Simulation summary

In4NSb2As (space group Pmm2) was studied in PBEsol, where its cell volume (8 atoms) equals 217.8 Å³.
Within PBEsol, CdTiTeO6 (space group P-31c) is found to have a unit cell volume of 221.9 Å³, a number of formula units Z of 2 and a volume per atom of 12.33 Å³.
Within r2SCAN, CdZn4S5 (space group R3m) is found to have a volume of the unit cell (hexagonal axes) of 619.1 Å³, a number of formula units Z of 3 and a volume per atom of 20.64 Å³.
Within PBE+D3(BJ), Zn3SSe2 (space group P3m1) is found to have a unit cell volume (6 atoms) of 130.4 Å³.
Within r2SCAN, V2NiRu7Si6 (space group Fmm2) is found to have a cell volume V (64 atoms) of 798.3 Å³.
Within r2SCAN, Cr8O21 (space group P1) is found to have a volume of the conventional unit cell (29 atoms) of 404.5 Å³ and a volume per atom of 13.95 Å³.
Within optB88-vdW, Ta2Mo (space group P4/mmm) is found to have a cell volume V (6 atoms) of 103.5 Å³.
Within PBE, B2 PdAl is found to have a unit cell volume of 29.12 Å³ and a number of atoms in the cell of 2.
Within SG4, TaNi3 (space group P6_3/mmc) is found to have a unit cell volume (Z = 2) of 95.38 Å³.
Within r2SCAN, KSrAs (space group P4/nmm) is found to have a unit-cell volume of 229.1 Å³ and a number of formula units Z of 2.
Within PBEsol, RuPd5GeSi2 (space group Amm2) is found to have a volume of the unit cell (Z = 2) of 255.6 Å³.
Within SevenNet-0 (machine-learned potential), YScN2 (space group P4/mmm) is found to have a unit cell volume (Z = 1) of 53.18 Å³ and a volume per atom of 13.30 Å³.
Within r2SCAN+U, Mn2(SO3)(OH)2 (space group Pnma) is found to have a volume of the conventional unit cell (40 atoms) of 437.6 Å³.
Within rev-vdW-DF2, ScHBr2 (space group P6_3/mmc) is found to have a unit cell volume (Z = 2) of 153.7 Å³ and a volume per atom of 19.21 Å³.
PbSrHfS4 (space group Cmmm) was studied in HSE06, where its volume of the unit cell (Z = 4) equals 720.0 Å³ and its volume per atom equals 25.71 Å³.
Within r2SCAN, Mn4FeAl5 (space group P4/mmm) is found to have a unit-cell volume (10 atoms) of 136.7 Å³ and a volume per atom of 13.67 Å³.
Sn3PbSi (space group R3m) was studied in PBE, where its cell volume (hexagonal axes) equals 1033 Å³ and its number of atoms in the cell equals 30.
Within r2SCAN, Mg3HfPt2 (space group Pmc21) is found to have a unit cell volume (Z = 2) of 221.4 Å³.
K5HCl4 (space group I4/m) was studied in r2SCAN+rVV10, where its unit-cell volume (20 atoms) equals 582.0 Å³.
Within r2SCAN, W3TeO12 (space group Pmm2) is found to have a cell volume V (Z = 1) of 219.0 Å³.
Within PBEsol, MgHgZnTe3 (space group Imm2) is found to have a conventional cell volume (Z = 2) of 382.7 Å³.
Within RPBE, CdI2-type GeI2 (space group P-3m1) (remark: it relaxed far from the starting structure) is found to have a volume of the unit cell of 146.0 Å³ and a number of formula units Z of 1.
Fe2Co (space group P-3m1) was studied in r2SCAN, where its cell volume (Z = 2) equals 68.54 Å³.
NiFeF6 (space group P21/c) was studied in r2SCAN+U, where its unit cell volume (16 atoms) equals 190.6 Å³ and its volume per atom equals 11.91 Å³.
ZnGePAs (space group P3m1) was studied in PBEsol, where its cell volume V equals 84.80 Å³ and its number of formula units Z equals 1.
Ba3Ir2O9 (space group R-3c) was studied in r2SCAN, where its unit cell volume (hexagonal axes, 84 atoms) equals 1226 Å³.
anatase hafnia (space group I4_1/amd) was studied in MACE-MPA-0+D3(BJ) (machine-learned potential), where its unit cell volume (12 atoms) equals 168.6 Å³ and its volume per atom equals 14.05 Å³.
Within HSEsol, Rb4CdP2 (space group R-3m) is found to have a unit cell volume (hexagonal axes) of 825.0 Å³ and a number of formula units Z of 3.
Within r2SCAN, RaNbF6 (space group R-3m) is found to have a conventional cell volume (hexagonal axes) of 384.0 Å³ and a number of formula units Z of 3.
WNbS2Se2 (space group P-6m2) was studied in r2SCAN+D3(BJ), where its unit cell volume (Z = 1) equals 119.5 Å³.
Within HSEsol+SOC, CaAg6Sb2 (space group P4/mmm) is found to have a unit cell volume (9 atoms) of 188.9 Å³.
TaZr2 (space group I4/mmm) was studied in r2SCAN+SOC, where its conventional cell volume (6 atoms) equals 131.7 Å³.